Computed values

Formula & Symmetry & System & Theory & Result \\
\hline
Hf1 Mo1 O8 Ta2 & P2/m, #10 & superlattice, 2/2 stacking & PBEsol+DMFT & Sommerfeld coefficient γ 8.05 mJ/(mol K²) \\
Al5 Au1 Rh4 & P4/mmm, #123 & - & r2SCAN & formation energy relative to the convex hull 34 meV atom⁻¹; cohesive energy (E_coh) 5.30 eV/atom; electronic density of states at the Fermi level N(E_F) 0.25 per eV per atom; band-structure Sommerfeld coefficient γ_band 5.9 mJ/(mol K²); D_calc 8.96 g cm⁻³; E_form (SOC) -0.983 eV/atom \\
Sc4FeTe & C2/c & (001) surface, 5.1 Å film & PBEsol+DMFT & Sommerfeld coefficient γ 13.962 mJ/(mol K²) \\
Al1 Co5 & Amm2, #38 & - & PBEsol+DMFT & Sommerfeld coefficient γ 73.44 mJ/(mol K²) \\
Mo4 V4 W1 & I4/mmm, #139 & - & r2SCAN & formation energy relative to the convex hull 14 meV atom⁻¹; cohesive energy (E_coh) 5.58 eV/atom; electronic density of states at the Fermi level N(E_F) 0.67 per eV per atom; band-structure Sommerfeld coefficient γ_band 14.13 mJ/(mol K²); D_calc 9.83 g cm⁻³; E_form (SOC) -0.109 eV/atom \\
Ga2 Hf6 Rh1 & P-62m, #189 & - & r2SCAN & formation energy relative to the convex hull 23 meV atom⁻¹; cohesive energy (E_coh) 5.98 eV/atom; electronic density of states at the Fermi level N(E_F) 0.97 per eV per atom; band-structure Sommerfeld coefficient γ_band 20.61 mJ/(mol K²); D_calc 12.34 g cm⁻³; E_form (SOC) -0.504 eV/atom \\
Cu1 Fe1 Ni1 & Imm2, #44 & - & r2SCAN & formation energy relative to the convex hull 69 meV atom⁻¹; cohesive energy (E_coh) 4.40 eV/atom; electronic density of states at the Fermi level N(E_F) 0.48 per eV per atom; band-structure Sommerfeld coefficient γ_band 3.42 mJ/(mol K²); D_calc 8.74 g cm⁻³ \\
CsCl-type FeCo & - & - & r2SCAN & constant-pressure heat capacity at 300 K 45.8 J/(mol K); specific heat (300 K) 0.399 J g⁻¹ K⁻¹; electronic contribution to the heat capacity 0.4 J/(mol K) \\
Au1 La1 Si1 & P63/mmc, #194 & - & r2SCAN & formation energy relative to the convex hull 0.0 meV atom⁻¹; cohesive energy (E_coh) 4.95 eV/atom; electronic density of states at the Fermi level N(E_F) 0.36 per eV per atom; band-structure Sommerfeld coefficient γ_band 2.55 mJ/(mol K²); D_calc 8.61 g cm⁻³; E_form (SOC) -0.969 eV/atom \\
GaAl5N5Sb & R3 & - & PET-OMAD-S (machine-learned potential) & lowest zone-centre optic mode frequency (negative when imaginary) 118.5 1/cm; average linear CTE at 300 K 5.232 10⁻⁶/K; heat-capacity-weighted average of the mode Grüneisen parameters at 300 K 0.927; isobaric heat capacity at 300 K 219.8 J/(mol K); absolute entropy at 298.15 K 196.2 J/(mol K) \\
In3 Se1 Te2 & I4/mmm, #139 & - & r2SCAN+rVV10 & C_V at 50 K 93.0 J/(mol K); C_V at 100 K 130.8 J/(mol K); C_V at 200 K 144.6 J/(mol K); C_V at 298 K 147.6 J/(mol K); C_V at 600 K 148.8 J/(mol K); C_V at 1000 K 149.4 J/(mol K) \\
VAl & P21/m & - & PET-OMAD-S (machine-learned potential) & lowest zone-centre optic mode frequency (negative when imaginary) 173.1 1/cm; average linear CTE at 300 K 9.295 10⁻⁶/K; heat-capacity-weighted average of the mode Grüneisen parameters at 300 K 1.519; isobaric heat capacity at 300 K 43.98 J/(mol K); absolute entropy at 298.15 K 44.08 J/(mol K) \\
Ag1 In2 Zr1 & P4/mmm, #123 & - & ab initio molecular dynamics (r2SCAN, at a learned potential's melting point) & melting enthalpy ΔH_m from first-principles molecular dynamics 96.4 kJ/mol; volume expansion on melting ΔV/V_s 9.4 %; V_solid at the calculated melting point T_m (ab initio MD) 21.97 Å³/atom; ρ_liq at the calculated T_m (AIMD) 7.41 g cm⁻³; average atomic diffusion coefficient in the melt at the calculated melting point (AIMD) 1.1 10⁻⁵ cm²/s; electronic density of states at the Fermi energy, N(E_F), in the molten state at the predicted melting temperature (ab initio MD) 0.63 per eV and atom \\
As1 Pd1 Sc1 & F-43m, #216 & - & PET-OMAD-S (machine-learned potential) & lowest zone-centre optic mode frequency (negative when imaginary) 175.4 1/cm; average linear CTE at 300 K 11.02 10⁻⁶/K; heat-capacity-weighted average of the mode Grüneisen parameters at 300 K 1.838; isobaric heat capacity at 300 K 71.61 J/(mol K); absolute entropy at 298.15 K 98.01 J/(mol K) \\
Au1 Ba1 Pt2 & R-3m, #166 & - & r2SCAN & formation energy relative to the convex hull 71 meV atom⁻¹; cohesive energy (E_coh) 4.84 eV/atom; electronic density of states at the Fermi level N(E_F) 0.52 per eV per atom; band-structure Sommerfeld coefficient γ_band 4.92 mJ/(mol K²); D_calc 11.82 g cm⁻³; E_form (SOC) -0.619 eV/atom \\
Ga4 Hf1 Ti1 Zr4 & P4/m, #83 & - & PBEsol+DMFT & Sommerfeld coefficient γ 41.60 mJ/(mol K²) \\
Ag2 Au2 Zn1 & C2/c, #15 & - & r2SCAN & formation energy relative to the convex hull 34 meV atom⁻¹; cohesive energy (E_coh) 2.91 eV/atom; electronic density of states at the Fermi level N(E_F) 0.27 per eV per atom; band-structure Sommerfeld coefficient γ_band 3.15 mJ/(mol K²); D_calc 13.4 g cm⁻³; E_form (SOC) -0.103 eV/atom \\
Pd6 Pt12 Rh1 & R-3, #148 & - & r2SCAN & formation energy relative to the convex hull 14 meV atom⁻¹; cohesive energy (E_coh) 5.19 eV/atom; electronic density of states at the Fermi level N(E_F) 1.38 per eV per atom; band-structure Sommerfeld coefficient γ_band 61.6 mJ/(mol K²); D_calc 17.81 g cm⁻³; E_form (SOC) -0.025 eV/atom \\
PtCu5Zn6 & Immm & - & r2SCAN & formation energy relative to the convex hull 14 meV atom⁻¹; cohesive energy (E_coh) 3.03 eV/atom; electronic density of states at the Fermi level N(E_F) 0.26 per eV per atom; band-structure Sommerfeld coefficient γ_band 7.2 mJ/(mol K²); D_calc 9.79 g cm⁻³; E_form (SOC) -0.189 eV/atom \\
C2 Nb1 Si1 & R3m, #160 & - & PBEsol+DMFT & Sommerfeld coefficient γ 4.736 mJ/(mol K²) \\
Mg1 P1 Pt2 & Pnma, #62 & - & r2SCAN & formation energy relative to the convex hull 93 meV atom⁻¹; cohesive energy (E_coh) 4.83 eV/atom; electronic density of states at the Fermi level N(E_F) 0.22 per eV per atom; band-structure Sommerfeld coefficient γ_band 2.04 mJ/(mol K²); D_calc 11.77 g cm⁻³; E_form (SOC) -0.680 eV/atom \\
Al1 Hf1 Ni6 & P-6m2, #187 & - & PBEsol+DMFT & Sommerfeld coefficient γ 10.896 mJ/(mol K²) \\
Ir1 Pd1 Te4 & P2/m, #10 & - & r2SCAN+rVV10 & formation energy relative to the convex hull 1 meV atom⁻¹; cohesive energy (E_coh) 4.02 eV/atom; electronic density of states at the Fermi level N(E_F) 0.33 per eV per atom; band-structure Sommerfeld coefficient γ_band 4.62 mJ/(mol K²); D_calc 9.12 g cm⁻³; E_form (SOC) -0.339 eV/atom \\
Ag2 F3 & C2/c, #15 & - & r2SCAN & phonon entropy S_ph(50 K) 35.5 J/(mol K); phonon entropy S_ph(100 K) 78.5 J/(mol K); phonon entropy S_ph(200 K) 142.0 J/(mol K); phonon entropy S_ph(298 K) 186.0 J/(mol K); phonon entropy S_ph(600 K) 269.5 J/(mol K); phonon entropy S_ph(1000 K) 332.5 J/(mol K) \\